DFT results

Crystal  Symmetry  Method  Remark  Result
Rh<sub>2</sub>VGe  No. 63  r2SCAN  -  volume of the conventional unit cell (Z = 4) 224.5 Å³
Mg<sub>2</sub>ZrRh<sub>4</sub>Ge  No. 123  r2SCAN  -  volume of the conventional unit cell 119.8 Å³; number of atoms in the cell 8; volume per atom 14.97 Å³
Zn<sub>3</sub>MnF<sub>8</sub>  No. 8  r²SCAN+U  -  volume of the conventional unit cell 332.2 Å³; number of formula units Z 2
OsO<sub>4</sub>  No. 15  r²SCAN+D4  -  volume of the conventional unit cell (20 atoms) 308.0 Å³
Cd<sub>5</sub>HgS<sub>3</sub>Se<sub>3</sub>  No. 156  MACE-MPA-0 (machine-learned potential)  -  volume of the conventional unit cell (Z = 1) 340.3 Å³
BCa2Pt6Zn  R-3m  r2SCAN  -  volume of the conventional unit cell (hexagonal axes) 530.7 Å³; number of atoms in the cell 30; volume per atom 17.69 Å³
BiIrO<sub>3</sub>  No. 7  r²SCAN+rVV10  -  volume of the conventional unit cell 1090 Å³; number of formula units Z 16; volume per atom 13.62 Å³
LiFeP  No. 129  PET-OMat-S (machine-learned potential)  -  volume of the conventional unit cell 79.80 Å³; number of atoms in the cell 6
NbNiAl  No. 38  PBE  -  volume of the conventional unit cell (Z = 8) 343.0 Å³
Ti<sub>3</sub>N<sub>2</sub>Se  No. 194  r2SCAN  -  volume of the conventional unit cell (Z = 2) 141.4 Å³
CePdPb  P-62m  r2SCAN  -  volume of the conventional unit cell 219.7 Å³; number of atoms in the cell 9
Mg<sub>4</sub>P<sub>2</sub>Te  No. 166  r²SCAN+rVV10  -  volume of the conventional unit cell (hexagonal axes, Z = 3) 444.8 Å³
ReCr<sub>2</sub>O<sub>6</sub>  No. 136  PBEsol  -  volume of the conventional unit cell 180.9 Å³; number of formula units Z 2; volume per atom 10.05 Å³
CsTlPtCl<sub>3</sub>Br<sub>3</sub>  No. 160  PBE  -  volume of the conventional unit cell (hexagonal axes, 27 atoms) 904.4 Å³
Cr<sub>6</sub>GaP  No. 200  r²SCAN+rVV10  -  volume of the conventional unit cell 89.56 Å³; number of formula units Z 1
Li2SiWO6  R3  PET-OMat-S (machine-learned potential)  -  volume of the conventional unit cell (hexagonal axes) 305.4 Å³; number of atoms in the cell 30; volume per atom 10.18 Å³
Nb<sub>2</sub>CoSb  No. 11  PBEsol  -  volume of the conventional unit cell (8 atoms) 136.7 Å³
RbI  No. 63  r²SCAN+rVV10  -  volume of the conventional unit cell (8 atoms) 357.0 Å³
HfZr<sub>3</sub>O<sub>8</sub>  No. 38  MACE-MPA-0+D3(BJ) (machine-learned potential)  -  volume of the conventional unit cell 274.2 Å³; number of atoms in the cell 24; volume per atom 11.42 Å³
La<sub>3</sub>ZnSi<sub>3</sub>  No. 63  r2SCAN  -  volume of the conventional unit cell (28 atoms) 676.5 Å³; volume per atom 24.16 Å³
AuCuSnBi  P3m1  SevenNet-l3i5 (machine-learned potential)  -  volume of the conventional unit cell 91.33 Å³; number of formula units Z 1
CuAgB<sub>2</sub>Se<sub>4</sub>  No. 82  HSE06  -  volume of the conventional unit cell (16 atoms) 289.0 Å³
B2Mn3Y  P6/mmm  PBE  -  volume of the conventional unit cell (6 atoms) 71.16 Å³
GaAl3Sb4  Amm2  PET-OMat-S (machine-learned potential)  -  volume of the conventional unit cell 483.0 Å³; number of formula units Z 2; volume per atom 30.19 Å³
Y2CoIn8  P4/mmm  r2SCAN  -  volume of the conventional unit cell (11 atoms) 252.1 Å³; volume per atom 22.92 Å³
Ti<sub>2</sub>Br<sub>5</sub>Cl  No. 38  r²SCAN+D3(BJ)  -  volume of the conventional unit cell 440.5 Å³; number of formula units Z 2
RuOsO2Br4  C2/m  optB86b-vdW  -  volume of the conventional unit cell 332.3 Å³; number of formula units Z 2
YCuSe2  R-3m  PBEsol  -  volume of the conventional unit cell (hexagonal axes) 338.2 Å³; number of atoms in the cell 12
Pt<sub>2</sub>VNiGe<sub>2</sub>  No. 115  r2SCAN  doubtful  volume of the conventional unit cell (6 atoms) 89.48 Å³
TaNiGa  No. 216  r2SCAN  -  volume of the conventional unit cell (Z = 4) 185.2 Å³
Mn<sub>4</sub>NbS<sub>8</sub>  No. 8  r2SCAN  -  volume of the conventional unit cell 513.5 Å³; number of atoms in the cell 26
KPt<sub>3</sub>(CN)<sub>7</sub>  No. 20  r2SCAN  -  volume of the conventional unit cell 1352 Å³; number of atoms in the cell 72